Simulation summary

Compound  Symmetry  System  Theory  Result
BeAl2SiN4  I-4  -  r2SCAN, harmonic  zero-point energy (r2SCAN) 107.3 meV per atom; phonon entropy at 298 K calculated with r2SCAN 68.0 J/(mol K)
CuCd26Se26I  F-43m  element: I  r2SCAN, harmonic  zero-point energy (r2SCAN) 22.3 meV per atom; phonon entropy at 298 K calculated with r2SCAN 2371 J/(mol K); iodine phonon band centre ωav (r2SCAN) 80 cm^-1; r²SCAN average force constant of iodine 54 N/m; one-dimensional root-mean-square displacement of iodine at 0 K from r2SCAN 0.0465 Å; one-dimensional root-mean-square displacement of iodine at 298 K from r2SCAN 0.161 Å
Hf2Ta2O9  P2/m  -  r2SCAN, harmonic  zero-point energy (r2SCAN) 67.8 meV per atom; phonon entropy at 298 K calculated with r2SCAN 263 J/(mol K)
Mg18Hg17SnS36  C2  -  r2SCAN, harmonic  zero-point energy (r2SCAN) 36.2 meV per atom; phonon entropy at 298 K calculated with r2SCAN 2527 J/(mol K)
ScInTe3  P3m1  -  r2SCAN+rVV10, harmonic  zero-point energy (r2SCAN) 22.2 meV per atom; phonon entropy at 298 K calculated with r2SCAN 216.5 J/(mol K)